Bi4Se5S [#12] by r2SCAN+rVV10 => hull distance 87 meV atom⁻¹, cohesive energy of the solid 3.03 eV atom⁻¹, density 7.06 g/cc, ΔEf with SOC -0.255 eV atom⁻¹
CsRb2F3 [#71] by DFT (r2SCAN) => hull distance 8 meV atom⁻¹, cohesive energy of the solid 3.66 eV atom⁻¹, density 4.16 g/cc